Computed values

At the r2SCAN level, orthorhombic NbTa2Ge2Si4 (space group C222) shows a calculated band-gap energy of 0.00 eV. According to vdW-DF, In5AlSb6 (space group Pm) has a calculated band-gap energy of 0.00 eV.